First-principles data

[r²SCAN] K₂CaCd₂O₄ (C2/m): K 3p PDOS per atom integrated over occupied states = 6.0, centre of gravity of the occupied K 3p states with respect to the top of the valence band = -12.30 eV, Cd 4d PDOS per atom integrated over occupied states = 9.9, centre of gravity of the occupied Cd 4d states with respect to the top of the valence band = -6.92 eV, O 2p PDOS per atom integrated over occupied states = 5.3, centre of gravity of the occupied O 2p states with respect to the top of the valence band = -1.24 eV
[r²SCAN+rVV10] YRh₂(111)/TcP₃(100): d_min (film–substrate) = 2.39 Å, dipole-induced potential shift at the interface = -1.28 eV
[r²SCAN with HSE06 band edges] Bi2Si2O7 (C2/m), Pb on Bi's site, in the growth that favours it most: defect formation energy at the valence band maximum (q = 0) = 0.71 eV, defect formation energy at the valence band maximum (q = -1) = 1.66 eV
[PBEsol] RbKLiSb (P-6m2): hole eff. mass (directional harmonic avg.) = 0.670 mₑ
[PBEsol] Ba₂ZnAu (P3m1): resistivity ρ at 300 K = 112.0 μΩ-cm
[r²SCAN] K₂AgCl₂F₂ (Cmce): Weiss constant θ = 76 K
[r²SCAN] NbPd₂Au₂ (C2/m): plasma frequency = 3.41 eV, root-mean-square Fermi velocity = 4.43 ×10⁵ m/s, ρλ = 19.9 ×10⁻¹⁶ Ω m², ħω_p,min = 3.04 eV, max. plasma freq. = 3.82 eV, resistivity × MFP along the best axis = 15.9 ×10⁻¹⁶ Ω m²
[HSE12s] Mo₂TiTe₆ (R3̄) (remark: doubtful: a missing or small moment may come from starting with too little spin, or none): mean density of states in a window of roughly ±0.4 eV centred on E_F = 0.376 states/eV per atom
[r²SCAN] KGaAs2O7 (P-1): frequency ω of the strongest infrared-active mode = 881 1/cm, intensity of the strongest IR band = 896 km/mol, IR intensity summed over all modes = 5900 km/mol, highest longitudinal-optic (LO) polar mode frequency = 975 1/cm
[r²SCAN] VCo (Pm3̄m): compression modulus = 211 GPa
[HSE06] NaAgIrCl₆ (P3̄1c): size of the largest magnetic moment inside any iridium atomic sphere = 0.61 μ_B
[r²SCAN with HSE06 band edges] NdMoO₄Br (P1̄), vacant neodymium site, atomic position 2i: 0.14, 0.13, 0.73: 300 K emission peak width (FWHM) for capture of a VBM hole by the -3 charge state = 0.56 eV